We ran HSE06 on InAlS₃ (space group P6₁, hexagonal) and found that its calculated band gap is 3.44 eV.